Simulation summary

Q: What does HSE06 give for rubidium lead trichloride (space group I4/mcm)?
A: The theoretical lowest direct bandgap is 3.164 eV and the total energy with respect to the R-3c structure is 1.09 meV/atom.

Task: estimate the r2SCAN+rVV10 result for the gallium sesquisulfide (10-11) surface (space group R-3m) (remark: perhaps lowered by a distortion).
Answer: surface energy σ 0.36 J m-2